DFT results

Sr$_2$CaTi$_3$Pd$_6$Sb$_6$ in Fdd2 (temperature: 300) was studied in DFT-r2SCAN, where its largest principal value of the r2SCAN BTE lattice thermal conductivity tensor at 300 K equals 1.63 W m⁻¹ K⁻¹, its r2SCAN-BTE orientationally averaged lattice thermal conductivity at 300 K in the isotopically pure limit equals 1.54 W m⁻¹ K⁻¹, its relative weight of four-phonon processes in the scattering of heat-conducting phonons at 300 K (r2SCAN Boltzmann transport) equals 8.0 %, its phonon MFP at 50% of cumulative κ$_L$ at 300 K from the Boltzmann transport equation with r2SCAN equals 33.7 nm, its lattice thermal conductivity along the a axis at 300 K from the Boltzmann transport equation with r2SCAN equals 1.56 W m⁻¹ K⁻¹ and its lattice thermal conductivity along the b axis at 300 K (BTE, r2SCAN) equals 1.41 W m⁻¹ K⁻¹.